{"compound": "C11H8N2OPbS", "space_group": "P-1", "method": "r2SCAN+rVV10", "energy above the convex hull [meV atom⁻¹]": 209, "crystal binding energy relative to isolated atoms [eV per atom]": 5.19, "crystallographic density D_x [g/cc]": 2.62, "formation energy E_f calculated with spin–orbit coupling (SOC) [eV per atom]": -0.093}
{"compound": "Cu2ZnSiSeS3(0 0 1) surface", "space_group": "Cm", "method": "r2SCAN", "remark": "may be polar", "surface energy [J m⁻²]": 1.17}
{"compound": "SrRuTeO6", "space_group": "P312", "system": "-1.6% uniaxial strain along [0001]", "method": "HSE06", "average lateral strain [%]": 0.245}
{"compound": "Au3Cu on AlGaN2(000-1)", "method": "r2SCAN", "interfacial energy γ [J m⁻²]": 1.74}
{"compound": "La3BiO7", "space_group": "Cmcm", "system": "holes", "method": "HSE06 + SOC", "peak thermoelectric power factor per relaxation time at room temperature [×10¹⁰ W/(m K² s)]": 8.4, "peak thermoelectric power factor per relaxation time at 600 K [×10¹⁰ W/(m K² s)]": 16, "peak thermoelectric power factor per relaxation time at 900 K [×10¹⁰ W/(m K² s)]": 19}
{"compound": "Dy3CuSnSe7", "space_group": "P63", "method": "r2SCAN", "averaged Dy self-IFC [N/m]": 94, "averaged Cu self-IFC [N/m]": 93, "averaged Sn self-IFC [N/m]": 204, "averaged Se self-IFC [N/m]": 111}
{"compound": "In2NpBr4Cl2", "space_group": "C2/m", "method": "r2SCAN+rVV10", "saturation magnetization [T]": 0.12}
{"compound": "C26H28Cl2CuN4O8", "space_group": "P-1", "method": "r2SCAN+rVV10", "300 K effective density of valence-band states N_V [cm^-3]": 5e+20, "ΔE to next VB (same spin) [eV]": 0.66, "energy separation between the spin-up and spin-down valence-band maxima [eV]": 0.65}
{"compound": "AuIn2Ga", "space_group": "R3m", "method": "r2SCAN", "ε″ (interband, 3 eV)": 9.5, "ε″ (interband, 5 eV)": 2.5}
{"compound": "SnO2", "space_group": "Fd-3m", "method": "QSGW", "theoretical smallest direct gap [eV]": 5.127, "experiment": "SnO2 (P42/mnm): band gap 3.5 eV (n-type electrode)"}
{"compound": "ZrTi3V2C6", "space_group": "C2/m", "system": "(110) surface, 8.7 Å film", "method": "PBEsol", "surface energy [J m⁻²]": 2.69}
{"compound": "Ti3ICl7", "space_group": "Cm", "method": "HSE06", "theoretical min. direct gap [eV]": 1.25, "theoretical band gap including spin-orbit coupling [eV]": 1.17}
{"compound": "amorphous Ta61Zr39 oxide", "method": "r2SCAN+rVV10", "remark": "a learned potential made the glass; this method failed its lab check; its conductivities tend to be low", "AF thermal conductivity at 100 K [W/(m·K)]": 0.387, "AF thermal conductivity at 150 K [W/(m·K)]": 0.531, "AF thermal conductivity at 200 K [W/(m·K)]": 0.637, "AF thermal conductivity at 250 K [W/(m·K)]": 0.714, "AF thermal conductivity at 400 K [W/(m·K)]": 0.845, "AF thermal conductivity at 500 K [W/(m·K)]": 0.887}
{"compound": "AuTiF6", "space_group": "P-1", "method": "r2SCAN+U+rVV10 and HSE06", "frequency ω of the strongest infrared-active mode [cm⁻¹]": 480, "intensity of the strongest IR band [km/mol]": 1199, "total infrared absorption intensity [km/mol]": 4117, "maximum polar-mode LO frequency ω_LO [cm⁻¹]": 761}
{"compound": "Ca2ZnSbP", "space_group": "P21/m", "method": "r2SCAN+rVV10", "B/G": 1.86, "longitudinal acoustic velocity [km s⁻¹]": 4.33, "transverse elastic wave velocity v_t [km s⁻¹]": 2.42, "average acoustic velocity [km s⁻¹]": 2.70, "Debye temperature [K]": 270, "κ_L,min [W/(m·K)]": 0.58}
{"compound": "HfVSe3Te", "space_group": "Pm", "system": "NM calculation", "method": "rev-vdW-DF2", "density of states within about 0.4 eV of the Fermi energy [states/eV per atom]": 0.707, "energy difference E − E_FM (reference initialized as FM) [meV per V atom]": 93.22}